According to r2SCAN, Mg3Rh3Ge [R-3m, no. 166] has an energy above the hull (EAH) of 22 meV atom⁻¹, an E_coh of 4.19 eV per atom, a density of states at the Fermi level of 0.16 per eV per atom, a bare linear specific-heat coefficient γ_b of 2.66 mJ/(mol K²) and a mass per unit volume of 6.75 g/cm3.
At the r2SCAN level, LuCr4Al8 [I4/mmm] shows an energy above the hull (EAH) of 8 meV atom⁻¹, an E_coh of 3.90 eV per atom, a density of states at the Fermi level of 0.30 per eV per atom, a bare linear specific-heat coefficient γ_b of 9.2 mJ/(mol K²) and a mass per unit volume of 4.79 g/cm3.
At the PBEsol+DMFT level, Ru3Co3Cu2 [Pmm2, no. 25] shows a Sommerfeld coefficient γ of 56.720 mJ/(mol K²).
According to PBEsol, Ru2PtAg [Pmmm, no. 47] has a lowest zone-center optical phonon frequency (negative if imaginary) of 108.2 cm^-1, a mean coefficient of linear thermal expansion at room temperature of 9.118 10⁻⁶/K, a macroscopic Grüneisen parameter at room temperature of 2.269, a C_p(300 K) of 100.40 J/(mol K) and a third-law entropy at 298.15 K of 142.32 J/(mol K).
According to r2SCAN, TaW [Imma, no. 74] has an energy above the hull (EAH) of 0.0 meV atom⁻¹, an E_coh of 8.07 eV per atom, a density of states at the Fermi level of 0.68 per eV per atom, a bare linear specific-heat coefficient γ_b of 3.18 mJ/(mol K²), a mass per unit volume of 17.99 g/cm3 and a formation energy with SOC of -0.104 eV per atom.
At the PBEsol+DMFT level, V4CN3 [Pmm2, no. 25] (in the unit cell of Ta4CN3) shows a Sommerfeld coefficient γ of 24.064 mJ/(mol K²).
At the r²SCAN+rVV10 level, Ba8Se3S4 [C2/m, no. 12] shows an energy above the hull (EAH) of 31 meV atom⁻¹, an E_coh of 4.78 eV per atom, a density of states at the Fermi level of 0.35 per eV per atom, a bare linear specific-heat coefficient γ_b of 12.3 mJ/(mol K²) and a mass per unit volume of 4.49 g/cm3.
According to PBEsol+DMFT, NbV3C4 [Pm-3m] has a Sommerfeld coefficient γ of 12.104 mJ/(mol K²).